SnGaCo₂Fe₈ (I4/mmm) / DFT (PBEsol) / volume of the unit cell 281.4 Å³ / number of atoms in the cell 24
Hg2IrCu3 (R-3m) / hybrid DFT (HSE06) / volume of the unit cell (hexagonal axes) 278.2 Å³ / number of atoms in the cell 18
C₁₆H₁₂FNO₂S (P-1) / r2SCAN+rVV10 / volume of the unit cell (66 atoms) 642.2 Å³ / volume per atom 9.730 Å³
CuMn2GaTe4 (I-42m) / r2SCAN+rVV10 / volume of the unit cell (16 atoms) 459.5 Å³
In₂Cu₂AgAu (P3m1) / PET-OMat-S (machine-learned potential) / volume of the unit cell 104.2 Å³ / number of formula units Z 1
Sn₂GeSSe₅ (P3m1) / rVV10 / volume of the unit cell (9 atoms) 226.9 Å³
γ-molybdenum monocarbide (P-6m2) / DFT (PBEsol) / volume of the unit cell (2 atoms) 20.31 Å³
AlIn₂As₂Sb (Imm2) / DFT (PBEsol) / volume of the unit cell 341.3 Å³ / number of atoms in the cell 12
Ni₂Y₂CGe₂ (C2/m) / DFT (r2SCAN) / volume of the unit cell 227.0 Å³ / number of atoms in the cell 14
PtY₂Te (R-3m) / r2SCAN+SOC / volume of the unit cell (hexagonal axes, Z = 3) 325.1 Å³ / volume per atom 27.09 Å³
Mg₃SeTe₂ (P3m1) / DFT (PBEsol) / volume of the unit cell 370.2 Å³ / number of formula units Z 2
LaSeO (Cmce) / DFT (PBEsol) / volume of the unit cell (24 atoms) 486.1 Å³ / volume per atom 20.26 Å³
CdTe₂O₅ (C2/c) / SevenNet-l3i5+D3(BJ) (machine-learned potential) / volume of the unit cell (32 atoms) 510.8 Å³ / volume per atom 15.96 Å³
Sc2Al3Ge (R-3m) / DFT (r2SCAN) / volume of the unit cell (hexagonal axes) 317.1 Å³ / number of atoms in the cell 18
TiGa₄O₈ (C2/m) / PET-OMat-S (machine-learned potential) / volume of the unit cell 302.3 Å³ / number of atoms in the cell 26 / volume per atom 11.63 Å³
NiCuK₄S₄ (P-1) / DFT (r2SCAN) / volume of the unit cell 508.2 Å³ / number of atoms in the cell 20
Ni₄SiGe (P-6m2) / MACE-MPA-0 (machine-learned potential) / volume of the unit cell 68.59 Å³ / number of atoms in the cell 6
Ni3RhAl8 (Pm-3m) / mBEEF / volume of the unit cell (12 atoms) 182.0 Å³ / volume per atom 15.17 Å³
MoBaO₂F₄ (P1) / DFT (r2SCAN) / volume of the unit cell (Z = 1) 116.5 Å³
Rb2CaCl2I2 (I4/mmm) / rev-vdW-DF2 / volume of the unit cell 530.7 Å³ / number of atoms in the cell 14 / volume per atom 37.90 Å³
Pd₂W (Immm) / DFT (PBEsol) / volume of the unit cell (6 atoms) 87.60 Å³
InZnBa₂ (P4/mmm) / DFT (r2SCAN) / volume of the unit cell 147.4 Å³ / number of formula units Z 1
PdCoZr₄ (P4/mmm) / hybrid DFT (HSE06) / volume of the unit cell 117.0 Å³ / number of formula units Z 1
AlMoCrV₃ (I4/mmm) / SevenNet-l3i5 (machine-learned potential) / volume of the unit cell 333.7 Å³ / number of formula units Z 4 / volume per atom 13.91 Å³